First-principles data

formula	symmetry	functional	result
α-SnTe	-	PET-MAD-S 1.6 (machine-learned potential)	unit cell volume (hexagonal axes) 196.2 Å³; number of atoms in the cell 6
tetragonal B2CSe	I-42d, No. 122	SevenNet-0 (machine-learned potential)	cell volume V 159.0 Å³; number of formula units Z 4; volume per atom 9.936 Å³
HoVB4	Pbam	r2SCAN meta-GGA	unit cell volume (Z = 4) 237.1 Å³
tetragonal BaYLiAg	I4/mmm, No. 139	HSE06 hybrid DFT	unit cell volume 485.9 Å³; number of formula units Z 4